Simulation summary

| Formula | Symmetry | Case | Method | Local magnetic moment of the topmost Mn atoms [Bohr magnetons] |
|---|---|---|---|---|
| MoMnAs2 | Pmn21 | (010) surface, ending in As over MoMn | DFT-r2SCAN | 3.65 |